1. a-Al2O3 covered by IrTl: r2SCAN (remark: a learned potential made the glass; this method failed a lab check: effective work function on HfO₂) effective work function 4.04 eV
2. a-HfSiO4 covered by crystalline TiN: r2SCAN (remark: a learned potential made the glass; this method failed its lab check) effective work function 3.816 eV
3. a-Al2O3 covered by crystalline VC: r2SCAN (remark: a learned potential made the glass; this method failed its lab check) effective work function 4.810 eV
4. HfIr on amorphous HfSiO4: r2SCAN (remark: a learned potential made the glass; this method failed a lab check: effective work function on HfO₂) effective work function 4.25 eV
5. a-HfSiO4 covered by largely disordered Cd3Ti, with 4.5 interfacial O atoms per nm²: r2SCAN (remark: a learned potential made the glass; this method failed its lab check) effective work function 4.397 eV
6. a-HfSiO4 covered by Mn: r2SCAN (remark: a learned potential made the glass; this method failed a lab check: effective work function on HfO₂) effective work function 4.399 eV
7. a-Al2O3 covered by Ru3Cu: r2SCAN (remark: a learned potential made the glass; this method failed a lab check: effective work function on HfO₂) effective work function 4.431 eV
8. a-Al2O3 covered by crystalline Sr: r2SCAN (remark: a learned potential made the glass; this method failed its lab check) effective work function 3.245 eV
9. a-HfO2 covered by crystalline AlRu, with 7 interfacial O atoms per nm²: r2SCAN (remark: a learned potential made the glass; this method failed its lab check) effective work function 4.225 eV
10. crystalline Ta3ZrN4 on amorphous Al2O3: r2SCAN (remark: a learned potential made the glass; this method failed its lab check) effective work function 4.441 eV
11. a-HfSiO4 covered by CoTi: r2SCAN (remark: a learned potential made the glass; this method failed a lab check: effective work function on HfO₂) effective work function 4.075 eV
12. a-HfSiO4 covered by crystalline Hf3ZrN4, with 7 interfacial O atoms per nm²: r2SCAN (remark: a learned potential made the glass; this method failed its lab check) effective work function 4.434 eV
13. a-HfO2 covered by crystalline NbN, with 2 interfacial O atoms per nm²: r2SCAN (remark: a learned potential made the glass; this method failed its lab check) effective work function 4.453 eV
14. crystalline Ta3Lu on amorphous HfO2: r2SCAN (remark: a learned potential made the glass; this method failed its lab check) effective work function 3.582 eV
15. a-ZrO2 covered by crystalline MoZr, with 4.5 interfacial O atoms per nm²: r2SCAN (remark: a learned potential made the glass; this method failed its lab check) effective work function 3.882 eV
16. a-Al2O3 covered by crystalline WZn, with 2 interfacial O atoms per nm²: r2SCAN (remark: a learned potential made the glass; this method failed its lab check) effective work function 4.580 eV
17. MgNi on amorphous HfSiO4: r2SCAN (remark: a learned potential made the glass; this method failed a lab check: effective work function on HfO₂) effective work function 3.76 eV